Simulation summary

Compound, Symmetry, Method, Result
RaMn₂Cm₂O₇, I4/mmm, r2SCAN+U, ⟨V_Bader⟩(Ra) 23.0 Å^3; ⟨V_Bader⟩(Mn) 7.6 Å^3; average QTAIM atomic volume of Cm 17.2 Å^3; ⟨V_Bader⟩(O) 12.3 Å^3
Hf₂Au₈Al, Immm, r2SCAN, ⟨V_Bader⟩(Hf) 12.7 Å^3; ⟨V_Bader⟩(Au) 20.8 Å^3; ⟨V_Bader⟩(Al) 6.7 Å^3
TiCoNiGe, I-4m2, r2SCAN, ⟨V_Bader⟩(Ti) 9.2 Å^3; ⟨V_Bader⟩(Co) 12.6 Å^3; ⟨V_Bader⟩(Ni) 12.5 Å^3; ⟨V_Bader⟩(Ge) 15.0 Å^3
MoIr₂Zn, P4/mmm, r2SCAN, ⟨V_Bader⟩(Mo) 12.1 Å^3; ⟨V_Bader⟩(Ir) 17.3 Å^3; ⟨V_Bader⟩(Zn) 10.2 Å^3
Y₂Au₄ZnSi₃, P-4m2, r2SCAN, ⟨V_Bader⟩(Y) 15.8 Å^3; ⟨V_Bader⟩(Au) 23.8 Å^3; ⟨V_Bader⟩(Zn) 13.4 Å^3; ⟨V_Bader⟩(Si) 15.2 Å^3
PdAl₇, Cmcm, r2SCAN, ⟨V_Bader⟩(Pd) 25.1 Å^3; ⟨V_Bader⟩(Al) 14.3 Å^3
HfTiAuIn, P4mm, r2SCAN, ⟨V_Bader⟩(Hf) 16.4 Å^3; ⟨V_Bader⟩(Ti) 12.3 Å^3; ⟨V_Bader⟩(Au) 23.5 Å^3; ⟨V_Bader⟩(In) 24.4 Å^3
MnTeO₄, Cmmm, r2SCAN+U, ⟨V_Bader⟩(Mn) 9.3 Å^3; ⟨V_Bader⟩(Te) 9.6 Å^3; ⟨V_Bader⟩(O) 13.2 Å^3
BaScB12, Fm-3m, r2SCAN, ⟨V_Bader⟩(Ba) 20.8 Å^3; ⟨V_Bader⟩(Sc) 13.1 Å^3; ⟨V_Bader⟩(B) 9.2 Å^3
YSc₂Ir₃, P4/mmm, r2SCAN, ⟨V_Bader⟩(Y) 13.4 Å^3; ⟨V_Bader⟩(Sc) 9.5 Å^3; ⟨V_Bader⟩(Ir) 24.5 Å^3
SiOCl₂, P-1, r2SCAN+rVV10, ⟨V_Bader⟩(Si) 3.4 Å^3; ⟨V_Bader⟩(O) 17.8 Å^3; ⟨V_Bader⟩(Cl) 34.1 Å^3
YMgB₅O₁₀, P2₁/c, r2SCAN, ⟨V_Bader⟩(Y) 12.2 Å^3; ⟨V_Bader⟩(Mg) 4.9 Å^3; ⟨V_Bader⟩(B) 1.3 Å^3; ⟨V_Bader⟩(O) 12.8 Å^3